Crystal	Symmetry	Functional	Result
ScAlO3 (scandium aluminate)	R-3c	PET-OMat-S (machine-learned potential)	cell volume (hexagonal axes, Z = 6) 290.9 Å³
Cs5InTe4	I-42m	r2SCAN+rVV10	unit cell volume 1542 Å³; number of formula units Z 2
Ru2ThSi2	I4/mmm	r²SCAN	unit cell volume (10 atoms) 172.6 Å³; volume per atom 17.26 Å³
BiFe4P	P4mm	SevenNet-0 (machine-learned potential)	conventional cell volume (6 atoms) 83.18 Å³; volume per atom 13.86 Å³
SnAu5Ca2	I4mm	r²SCAN	cell volume V 361.0 Å³; number of atoms in the cell 16; volume per atom 22.56 Å³
Ni2In-type barium fluoride	-	r2SCAN+rVV10	unit cell volume (6 atoms) 98.58 Å³; volume per atom 16.43 Å³
NbTiSr2O6	P4/mmm	PBEsol	unit cell volume 124.0 Å³; number of atoms in the cell 10; volume per atom 12.40 Å³
Al2InSrSb	P3m1	MACE-MPA-0 (machine-learned potential)	volume of the conventional unit cell (Z = 1) 144.7 Å³